According to r²SCAN+rVV10, MoO3·H2O [Ama2, #40] has a mass density of 3.56 g/cm3, an energy above the convex hull of competing phases of 20 meV/atom and an E_coh of 4.79 eV atom⁻¹. Experiment gives H2MoO4 (phase not stated) a density of 3.112 g/cm³.
At the r²SCAN+rVV10 level, NaAl(CO3)2 [C2/c, #15] shows a mass density of 2.90 g/cm3, an energy above the convex hull of competing phases of 21 meV/atom and an E_coh of 5.85 eV atom⁻¹.
At the r²SCAN+U level, NaMn2O4 [Pmmn, #59] shows a mass density of 3.94 g/cm3 and an energy above the convex hull of competing phases of 34 meV/atom.
According to r2SCAN, CaGeO3 [R-3c, #167] has a mass density of 5.13 g/cm3, an energy above the convex hull of competing phases of 70 meV/atom and an E_coh of 5.33 eV atom⁻¹. Experiment gives CaGeO3 (perovskite, Pnma) a density of 5.17 g/cm³.
At the PBE+U level, beta-Mn2V2O7 [C2/m] shows a mass density of 3.64 g/cm3. As measured, it has a density of 3.8 g/cm³ (thortveitite type, X-ray).
According to HSE06, Rb2NaHoF6 [I4/m, #87] has a mass density of 4.45 g/cm3 and an energy above the convex hull of competing phases of -12 meV/atom.
At the r2SCAN level, NaPdPtZn3 [C2221, #20] shows a mass density of 7.81 g/cm3, an energy above the convex hull of competing phases of 40 meV/atom, an E_coh of 2.97 eV atom⁻¹ and an electronic DOS g(EF) of 0.31 per eV per atom.
At the optB86b-vdW level, Cd5Te4I2 [Cm, #8] shows a mass density of 5.48 g/cm3 and an energy above the convex hull of competing phases of 40 meV/atom.
According to r2SCAN, CuNiS4 [P21/c] has a mass density of 4.43 g/cm3, an energy above the convex hull of competing phases of 7 meV/atom, an E_coh of 3.70 eV atom⁻¹ and an electronic DOS g(EF) of 0.30 per eV per atom.
According to r²SCAN+rVV10, TaI2Br3 [C2/m, #12] has a mass density of 5.44 g/cm3, an energy above the convex hull of competing phases of 7 meV/atom and an E_coh of 3.45 eV atom⁻¹.
According to r2SCAN, MgCuGe [Pnma] has a mass density of 5.55 g/cm3, an E_coh of 3.33 eV atom⁻¹ and an electronic DOS g(EF) of 0.307 per eV per atom.
According to PBE, NbSbHTe [R3m, #160] has a mass density of 6.67 g/cm3, an energy above the convex hull of competing phases of 31 meV/atom, an E_coh of 3.83 eV atom⁻¹ and an electronic DOS g(EF) of 0.86 per eV per atom.
At the PBE level, Rh2Te [Cmcm, #63] shows a mass density of 8.31 g/cm3, an energy above the convex hull of competing phases of 29 meV/atom, an E_coh of 4.81 eV atom⁻¹ and an electronic DOS g(EF) of 0.65 per eV per atom.
At the rev-vdW-DF2 level, SiI2 [P-3m1, #164] shows a mass density of 4.59 g/cm3.
According to r2SCAN, WRh6Pt2Zn [P4/mmm, #123] has a mass density of 14.70 g/cm3, an E_coh of 5.56 eV atom⁻¹ and an electronic DOS g(EF) of 0.85 per eV per atom.
At the r2SCAN level, Be2BO2(BO3) [Ima2, #46] shows a mass density of 2.62 g/cm3 and an E_coh of 6.55 eV atom⁻¹.